DFT (r2SCAN) run on a-Si0.55Y0.45OxNy (N/(N+O) = 0.19) (remark: a learned potential made the glass) finished: per-atom formation energy = -2.941 eV per atom
DFT (r2SCAN) run on a-SiO2-La2O3-Y2O3 (24.5 mol% La2O3 and 11.6 mol% Y2O3, balance SiO2) (remark: a learned potential made the glass) finished: per-atom formation energy = -3.397 eV per atom
r2SCAN+D3 run on a-As5Ge38S8Se49 (remark: a learned potential made the glass) finished: per-atom formation energy = -0.162 eV per atom
DFT (r2SCAN) run on a-MgO-SiO2 (49 mol% SiO2, balance MgO) (remark: a learned potential made the glass) finished: per-atom formation energy = -2.925 eV per atom
DFT (r2SCAN) run on a-Al0.39Si0.39La0.22OxNy (N/(N+O) = 0.34) (remark: a learned potential made the glass) finished: per-atom formation energy = -2.518 eV per atom
r2SCAN+D3 run on a-As44Ge11Te45 (remark: a learned potential made the glass) finished: per-atom formation energy = 0.098 eV per atom
DFT (r2SCAN) run on a-Al2O3-SiO2 (48.5 mol% SiO2, balance Al2O3) (remark: a learned potential made the glass) finished: per-atom formation energy = -3.031 eV per atom
DFT (r2SCAN) run on a-Mg0.55Si0.37Ti0.08OxNy (N/(N+O) = 0.36) (remark: a learned potential made the glass) finished: per-atom formation energy = -2.227 eV per atom